| crystal | symmetry | system | functional | remark | result |
|---|---|---|---|---|---|
| Ca3Ag | Cmcm | - | r²SCAN | - | closest Ca–Ag contact distance 3.12 angstrom |
| Y10Mn13C18 | I-43m | - | r²SCAN | - | per-atom electron population of the occupied Y(4d) states 2.0; per-atom electron population of the occupied Mn(3d) states 5.7; occupied Mn 3d band center relative to the Fermi level -2.88 eV; per-atom electron population of the occupied C(2p) states 3.3; occupied C 2p band center relative to the Fermi level -3.87 eV |
| monoclinic LiCo2P3O10 | P21/m, no. 11 | - | r2SCAN+U | - | d ln μ/d ln V of the magnetic moment μ 0.00; bulk modulus of elasticity 112 GPa |
| rhombohedral IGZO (ZnInGaO4) | R3m, no. 160 | O vacancy, site 3a at 0 0 0.36 | DD-RSH-CAM | further charges may be stable | transition level ε(2+/0) measured from the VBM 3.84 eV; transition level ε(2+/0) measured down from the CBM 0.63 eV |